{"formula": "Ga8Sn3Te17", "sg": "P4", "xc": "r²SCAN+rVV10", "density [g/cm³]": 5.80, "energy above competing phases [meV/atom]": 34, "cohesive energy [eV/atom]": 3.07}
{"formula": "Ba5Sb2OS", "sg": "P4/mmm", "xc": "HSE", "density [g/cm³]": 4.954, "mean distance to the nearest neighbour [Å]": 3.058, "lattice constant a [Å]": 5.154, "lattice constant c [Å]": 12.34, "mean distance from the S site to its 2 nearest neighbours [Å]": 3.011}
{"formula": "CoTaTe3", "sg": "P21/m", "xc": "r²SCAN", "density [g/cm³]": 7.56, "energy above competing phases [meV/atom]": 30, "cohesive energy [eV/atom]": 4.21, "states at Fermi level [per eV per atom]": 0.29}
{"formula": "CuEuAs", "sg": "P4/nmm", "xc": "GGA-PBEsol", "density [g/cm³]": 8.259, "mean distance to the nearest neighbour [Å]": 2.701, "lattice constant a [Å]": 4.149, "lattice constant c [Å]": 6.783, "shortest distance from Cu to another atom [Å]": 2.546}
{"formula": "ZnSr3O", "sg": "Pm-3m", "xc": "r²SCAN", "density [g/cm³]": 4.165, "mean distance to the nearest neighbour [Å]": 2.793, "lattice constant a [Å]": 5.158, "mean distance from the Sr site to its 2 nearest neighbours [Å]": 2.579}
{"formula": "amorphous Ge36Sn5Te59", "xc": "r²SCAN+rVV10", "remark": "a learned potential made the glass", "density [g/cm³]": 5.54}
{"formula": "Zn2MgS3", "sg": "Immm", "xc": "r²SCAN", "density [g/cm³]": 4.163, "mean distance to the nearest neighbour [Å]": 2.528, "lattice constant a [Å]": 3.614, "lattice constant b [Å]": 5.123, "lattice constant c [Å]": 10.83, "mean distance from the Zn site to its 6 nearest neighbours [Å]": 2.545}
{"formula": "amorphous Ti0.6Zr0.28Mg0.12O1.88", "xc": "r²SCAN+rVV10", "remark": "a learned potential made the glass", "density [g/cm³]": 4.38}
{"formula": "MnCoCa2N2", "sg": "P4_2/mnm", "xc": "r²SCAN", "density [g/cm³]": 3.99, "energy above competing phases [meV/atom]": 96, "cohesive energy [eV/atom]": 4.35, "states at Fermi level [per eV per atom]": 0.25}
{"formula": "amorphous hafnium lanthanum zirconium oxynitride (La/(Hf+La+Zr) = 0.39, Zr/(Hf+La+Zr) = 0.11, N/(N+O) = 0.13)", "xc": "r²SCAN+rVV10", "remark": "a learned potential made the glass", "density [g/cm³]": 7.77}
{"formula": "RhAg2F6", "sg": "P2_1/c", "xc": "r²SCAN", "density [g/cm³]": 5.09}
{"formula": "ordered Ge0.5Sn0.5S", "sg": "Amm2", "xc": "r²SCAN+rVV10", "density [g/cm³]": 4.834, "mean distance to the nearest neighbour [Å]": 2.469, "lattice constant a [Å]": 3.951, "lattice constant b [Å]": 3.967, "lattice constant c [Å]": 11.20, "mean distance from the Ge site to its 5 nearest neighbours [Å]": 2.710}
{"formula": "NiBSb2", "sg": "Cmcm", "xc": "r²SCAN+rVV10", "density [g/cm³]": 7.30, "energy above competing phases [meV/atom]": 403, "cohesive energy [eV/atom]": 3.95, "states at Fermi level [per eV per atom]": 0.43}
{"formula": "TlUO2(HSeO3)(SeO3)", "sg": "P21/c", "xc": "r²SCAN", "density [g/cm³]": 5.63, "energy above competing phases [meV/atom]": -39, "cohesive energy [eV/atom]": 4.55}
{"formula": "zirconium disulphide", "sg": "Fd-3m", "experiment": "ZrS2 (P-3m1): cohesive energy = 5.98 eV per atom (heats of formation); ZrS2 (phase not stated): density = 3.87 g/cm³ (hexagonal)", "xc": "r²SCAN", "density [g/cm³]": 3.60, "energy above competing phases [meV/atom]": 8, "cohesive energy [eV/atom]": 5.65}
{"formula": "Hf3Sc2Si3C", "sg": "P6_3/mcm", "xc": "r²SCAN", "density [g/cm³]": 7.95, "energy above competing phases [meV/atom]": 35, "cohesive energy [eV/atom]": 6.28, "states at Fermi level [per eV per atom]": 0.40}
{"formula": "amorphous Al0.85La0.15Ox", "xc": "r²SCAN+rVV10", "remark": "a learned potential made the glass", "density [g/cm³]": 3.779, "Young's modulus [GPa]": 126.972, "mean coordination of the cations": 4.842, "mean bond length [Å]": 1.954, "formation energy [eV/atom]": -3.316}
{"formula": "chalcopyrite AgInSe2", "sg": "I-42d", "experiment": "density = 5.81 g/cm³ (chalcopyrite, X-ray), cohesive energy = 3.122 eV per atom (mass spectrometry)", "xc": "r²SCAN+rVV10", "density [g/cm³]": 5.73, "energy above competing phases [meV/atom]": -18, "cohesive energy [eV/atom]": 3.30}
{"formula": "Cu3Sr2BaO6", "sg": "P4/mmm", "xc": "r²SCAN", "density [g/cm³]": 5.58}
{"formula": "Cu3NiO9P2", "sg": "P2_1/c", "xc": "r²SCAN+U", "density [g/cm³]": 4.75, "energy above competing phases [meV/atom]": -1}
{"formula": "MoZn3", "sg": "Pm-3m", "xc": "r²SCAN", "density [g/cm³]": 8.66, "energy above competing phases [meV/atom]": -42, "cohesive energy [eV/atom]": 2.59, "states at Fermi level [per eV per atom]": 0.21}
{"formula": "GaAuLi", "sg": "P6_3/mmc", "xc": "GGA-PBEsol", "density [g/cm³]": 9.61, "energy above competing phases [meV/atom]": -39, "states at Fermi level [per eV per atom]": 0.27}
{"formula": "Ta2TiNb12", "sg": "I4/m", "xc": "r²SCAN", "density [g/cm³]": 9.407, "mean distance to the nearest neighbour [Å]": 2.826, "lattice constant a [Å]": 7.370, "lattice constant c [Å]": 9.909, "mean distance from Ti to its 14 nearest neighbours [Å]": 3.044, "mean distance from Ta to its 14 nearest neighbours [Å]": 3.050}
{"formula": "Sn2ZrTe6", "sg": "P-3m1", "xc": "r²SCAN+D3(BJ)", "density [g/cm³]": 6.279, "mean distance to the nearest neighbour [Å]": 2.933, "lattice constant a [Å]": 4.072, "mean distance from the Te site to its 3 nearest neighbours [Å]": 2.934}